Computed values

Compound; Symmetry; Case; Functional; Result
Rh3Ni2Sr; P6/mmm; -; r²SCAN; incompressibility 150 GPa
EuS2C2N2; C2/c; -; HSE; calculated lowest direct bandgap 2.92 eV
Zn3CuSr2; Fmmm; -; r²SCAN; atomic volume 24.5 Å3/atom
SnNbCo2; Fm-3m; -; r²SCAN; DOS at EF with SOC 0.35 per eV per atom
(010) CaCTeO5 surface; Pbca; O-terminated, with Te beneath, from the bulk band edges; r²SCAN; E_vac − E_VBM 7.27 eV
In0.6875Al0.3125As0.9375Sb0.0625/In0.3125Al0.6875As0.75Sb0.25 on GaAs0.25Sb0.75(001); -; -; HSE06 with spin–orbit coupling; "conduction band offset (second layer relative to the first layer) 0.561 eV; valence band offset (first layer relative to the second layer) -0.057 eV; calculated band gap Eg of the first layer 0.821 eV; calculated band gap Eg of the second layer 1.325 eV"
Pu2O9P2; C2221; -; r²SCAN+U; saturation magnetization 0.47 T
MoVSi; -; (10-10)-oriented slab, about 12 Å thick (on the ordered crystal's own axes), with Nb for the outermost V; HSE12; DOS within ~0.2 eV of EF 0.457 states/eV per atom
Ga3As2Sb; Immm; -; rev-vdW-DF2; DOS within ~0.2 eV of EF 0.507 states/eV per atom
SnSrS3; Pnma; -; HSE06 with spin–orbit coupling; intrinsic σ/τ at 900 K 0.00066 ×10¹⁸ per Ω m s
Ni2BiBP2O10; P21/m; -; HSE; calculated energy gap 5.36 eV
OsCoPbO6; P312; -; r²SCAN+U; Os spin moment magnitude (with SOC) 0.41 μ_B